When the Mössbauer signal from 189Os nuclei in Rb₃LiOsO₄ (C2/c) is calculated with r2SCAN, the Os Mössbauer isomer shift with respect to the ¹⁸⁹Ir source is -2.02 mm/s.

When the 189Os Mössbauer spectrum of RbOs2O6 (Fd-3m) is calculated with r2SCAN, the Os Mössbauer isomer shift with respect to the ¹⁸⁹Ir source is -0.41 mm/s.